With PBE+D3(BJ), we obtain for trigonal V3ReS6Se2 (P3m1) a unit cell volume (12 atoms) of 203.2 Å³. Calculations on tetragonal Pd4Ge (P4/nbm) with PET-OMAD-S (machine-learned potential) yield a unit cell volume (10 atoms) of 152.7 Å³. Calculations on tetragonal NaHgCl2 (P4/mmm) with DFT (LDA) yield a unit cell volume of 90.52 Å³ and a number of atoms in the cell of 4. Calculations on rhombohedral In4Si3GeO14 (R-3m) with DFT (r2SCAN) yield a unit cell volume (hexagonal axes) of 647.9 Å³ and a number of atoms in the cell of 66. Calculations on hexagonal CuAl (P-6m2) with EAM (force field) (remark: doubtful: it relaxed to a cell whose proportions differ from the given one's by over 8%) yield a unit cell volume of 28.66 Å³, a number of formula units Z of 1 and a volume per atom of 14.33 Å³. Calculations on orthorhombic YScInN3 (Imm2) with DFT (r2SCAN) yield a unit cell volume of 155.6 Å³ and a number of formula units Z of 2. With DFT (r2SCAN), we obtain for PbFCl-type SrFI a unit cell volume (Z = 2) of 165.8 Å³ and a volume per atom of 27.63 Å³. With DFT (PBEsol), we obtain for KSmPdO3 (C2/m) a unit cell volume of 360.1 Å³, a number of atoms in the cell of 24 and a volume per atom of 15.01 Å³.